DFT results

hexagonal UB₂ (uranium diboride) (space group P6/mmm, no. 191) by vdW-DF3-opt2 → lattice parameter a 3.072 Å, lattice parameter c 4.016 Å [measured: a = 3.131, c = 3.987 Å (AlB2 type)]
AgLaSe2 (space group R-3m) by MACE-MPA-0 (machine-learned potential) → modulus of rigidity (Hill average) 15.47 GPa, VRH Young's modulus 42.08 GPa, elastic stiffness c11 92.32 GPa, elastic stiffness c12 44.66 GPa, elastic stiffness c13 35.94 GPa, elastic stiffness c33 54.31 GPa